- YRh [P21/m]: r2SCAN+SOC cell volume V (4 atoms) 84.24 Å³
- ordered Ga0.25Al0.75N [Pm]: PET-MAD-S 1.6 (machine-learned potential) cell volume V (8 atoms) 85.29 Å³
- Cr3Mo2WB6 [C2]: HSE cell volume V 220.5 Å³, number of atoms in the cell 24
- half-Heusler lithium zinc nitride: PET-OMAD-S (machine-learned potential) cell volume V 114.4 Å³, number of atoms in the cell 12, volume per atom 9.532 Å³